Computed values

r²SCAN run on monoclinic Ba2GeTe4 (#11) finished: mean Ge–neighbor distance (4 nearest neighbors) = 2.583 Å